formula & space group & functional & remark & result \\
\hline
La$_2$Ag$_4$InGa & R$\bar{3}$m & DFT-LDA & - & cell volume (hexagonal axes, 24 atoms) 507.1 Å³ \\
Na2PtS2 & Cmc21 & r²SCAN+SOC & - & unit cell volume (20 atoms) 400.5 Å³ \\
La3TaS7 & Cmcm & DFT (PBEsol) & - & unit-cell volume (Z = 4) 1005 Å³; volume per atom 22.85 Å³ \\
Sn$_2$S$_2$SeTe & P3m1 & rVV10 & - & unit cell volume 326.1 Å³; number of formula units Z 2 \\
Sn4Se3STe4 & Cm & r²SCAN+rVV10 & - & cell volume V 700.3 Å³; number of atoms in the cell 24; volume per atom 29.18 Å³ \\
rhombohedral Cr$_2$S$_3$ & R$\bar{3}$ & r2SCAN meta-GGA & - & unit cell volume (hexagonal axes) 516.6 Å³; number of atoms in the cell 30; volume per atom 17.22 Å³ \\
CaHgSnSe$_3$ & P$\bar{6}$ & DFT (PBEsol) & doubtful: it relaxed to a cell whose proportions differ from the given one's by over 8% & cell volume 164.1 Å³; number of atoms in the cell 6 \\
L10 AuAg & P4/mmm & MACE-MPA-0 (machine-learned potential) & - & cell volume V (2 atoms) 35.94 Å³; volume per atom 17.97 Å³ \\
wurtzite GaP & - & GFN1-xTB (tight binding) & - & unit-cell volume 90.18 Å³; number of atoms in the cell 4 \\
HfTe2 & P-3m1 & WC & - & conventional cell volume 86.46 Å³; number of formula units Z 1 \\
Pt$_2$B & P6$_3$/mmc & HSE06 hybrid DFT & - & volume of the unit cell (Z = 2) 75.90 Å³ \\
ThOI$_2$ & P6$_3$/mmc & HSE06+D3 & - & volume of the unit cell (Z = 2) 218.3 Å³ \\
PdBr$_2$ & R$\bar{3}$m & vdW-DF-cx & - & conventional cell volume (hexagonal axes, Z = 3) 209.3 Å³ \\
CrFeAl$_{12}$ & Amm2 & DFT (PBE) & - & cell volume V 432.3 Å³; number of atoms in the cell 28 \\
PbHfO$_3$ & P4mm & rev-vdW-DF2 & - & cell volume V (5 atoms) 71.21 Å³ \\
BiSbAs$_2$O$_{10}$ & P$\bar{1}$ & WC & - & cell volume (14 atoms) 199.7 Å³ \\